Calculated properties

With r2SCAN+rVV10 with HSE06 band edges, we obtain for Va_Pd in orthorhombic palladium disulfide (in the growth that favours it most) (remark: further charges may be stable) a defect formation energy at the valence band maximum (q = -2) of 1.73 eV.
Calculations on Va_Se in wurtzite cadmium selenide (in the growth that favours it most) with r2SCAN+rVV10 with HSE06 band edges (remark: further charges may be stable) yield a defect formation energy at the valence band maximum (q = +2) of -0.34 eV, a defect formation energy at the valence band maximum (q = +1) of 1.06 eV and a defect formation energy at the valence band maximum (q = 0) of 1.38 eV.
With r2SCAN with HSE06 band edges, we obtain for Va_In in InAlP2 in I-42d (in the growth that favours it most) (remark: further charges may be stable) a defect formation energy at the valence band maximum (q = -3) of 7.53 eV.
Calculations on Ge on Ga's site in α-Ga4GeO8 in C2/m (site 4i at 0.46 0 0.28, in the growth that favours it most) with r2SCAN with HSE06 band edges yield a defect formation energy at the valence band maximum (q = +1) of -2.88 eV and a defect formation energy at the valence band maximum (q = -1) of 4.76 eV.
With r2SCAN with HSE06 band edges, we obtain for Al_Sn in BeZnSn2As4 in I-4 (site 2d at 0 0.5 0.75, in the growth that favours it most) a defect formation energy at the valence band maximum (q = 0) of 0.44 eV and a defect formation energy at the valence band maximum (q = -1) of 0.47 eV.
Calculations on Cl_O in monoclinic aluminum niobate in C2/m (site 4i at 0.14 0 0.03, in the growth that favours it most) with r2SCAN with HSE06 band edges yield a defect formation energy at the valence band maximum (q = 0) of 2.27 eV and a defect formation energy at the valence band maximum (q = -1) of 7.92 eV.
Calculations on Te_i in Zn3TeSe2 in Cc (in the growth that favours it most) with r2SCAN+rVV10 with HSE06 band edges yield a defect formation energy at the valence band maximum (q = +2) of 2.39 eV and a defect formation energy at the valence band maximum (q = +1) of 2.63 eV.
Calculations on Sb_Sn in TiSn7O16 in Immm (site 4j at 0.5 0 0.38, in the growth that favours it most) with r2SCAN with HSE06 band edges (remark: further charges may be stable) yield a defect formation energy at the valence band maximum (q = +1) of -2.94 eV and a defect formation energy at the valence band maximum (q = -1) of 4.26 eV.
With r2SCAN with HSE06 band edges, we obtain for interstitial Zn in 4H-ZnS in P63mc (in the growth that favours it most) (remark: further charges may be stable) a defect formation energy at the valence band maximum (q = +2) of -1.25 eV, a defect formation energy at the valence band maximum (q = +1) of 1.01 eV and a defect formation energy at the valence band maximum (q = 0) of 3.40 eV.
With r2SCAN+rVV10 with HSE06 band edges, we obtain for Co_Zn in Zn3In2Se6 in R3 (in the growth that favours it most) a defect formation energy at the valence band maximum (q = +1) of 0.09 eV, a defect formation energy at the valence band maximum (q = 0) of 0.11 eV and a defect formation energy at the valence band maximum (q = -1) of 2.08 eV.
With r2SCAN with HSE06 band edges, we obtain for Si on As's site in SrAgAsO4 in Cmcm (in equilibrium with the phases into which the crystal would decompose) (remark: further charges may be stable) a defect formation energy at the valence band maximum (q = 0) of 1.57 eV and a defect formation energy at the valence band maximum (q = -1) of 2.74 eV.
Calculations on N_O in K2Zn(H2P2O7)2·2H2O in P-1 (site 2i at 0.24 0.49 0.83, in the growth that favours it most) with r2SCAN with HSE06 band edges yield a defect formation energy at the valence band maximum (q = +2) of 2.35 eV, a defect formation energy at the valence band maximum (q = 0) of 3.98 eV and a defect formation energy at the valence band maximum (q = -1) of 6.58 eV.
With r2SCAN with HSE06 band edges, we obtain for N_Se in CuAl3P2Se2 in P-4m2 (in the growth that favours it most) (remark: further charges may be stable) a defect formation energy at the valence band maximum (q = 0) of 2.58 eV and a defect formation energy at the valence band maximum (q = -1) of 3.28 eV.
Calculations on Sb_i in BaMg2Sb2 in P-3m1 (in the growth that favours it most) with r2SCAN+rVV10 with HSE06 band edges yield a defect formation energy at the valence band maximum (q = +3) of 1.03 eV, a defect formation energy at the valence band maximum (q = +2) of 1.23 eV, a defect formation energy at the valence band maximum (q = +1) of 1.65 eV and a defect formation energy at the valence band maximum (q = -1) of 3.64 eV.
Calculations on Va_Ga in Cu2InGaTe2Se2 in C2 (in the growth that favours it most) with r2SCAN+rVV10 with HSE06 band edges (remark: further charges may be stable) yield a defect formation energy at the valence band maximum (q = -2) of 2.32 eV and a defect formation energy at the valence band maximum (q = -3) of 3.00 eV.
With r2SCAN with HSE06 band edges, we obtain for interstitial Hf in Hf3O3N2 in Cm (in the growth that favours it most) a defect formation energy at the valence band maximum (q = +4) of -6.29 eV, a defect formation energy at the valence band maximum (q = +3) of -3.70 eV and a defect formation energy at the valence band maximum (q = -1) of 8.63 eV.